[r2SCAN] La2Au3Ga4Al (112) [P-4m2, no. 115], AuGa-terminated, with La2AuGa2Al beneath: vacuum work function = 3.89 eV
[r2SCAN+U] TlCdMoF7 [Cmcm, no. 63]: Mo NQCC (absolute value) = 8.00 MHz, highest NQR transition frequency for Mo = 2.37 MHz
[r2SCAN] YbS2 [P-1, no. 2]: Yb 5d PDOS at EF (states/eV/Yb atom) = 0.056, Yb 4f PDOS at EF (states/eV/Yb atom) = 3.44, S 3p PDOS at EF (states/eV/S atom) = 0.16
[r2SCAN] AgCuIn2S4 [I-4, no. 82]: bulk modulus B = 66 GPa